Calculated properties

At the HISS level, tetragonal HfTa3Nb2Ru6 [P4mm, No. 99] shows a volume of the unit cell of 189.5 Å³ and a number of formula units Z of 1.
According to r2SCAN, zinc-blende GaSb [F-43m] has a volume of the unit cell of 231.1 Å³ and a number of formula units Z of 4.
At the r²SCAN+rVV10 level, rhombohedral Cs3Cu2Br2Cl3 [R32, No. 155] shows a volume of the unit cell (hexagonal axes, Z = 3) of 957.0 Å³.
At the r2SCAN level, ZrIn3 [I4/mmm] shows a volume of the unit cell of 356.5 Å³ and a number of atoms in the cell of 16.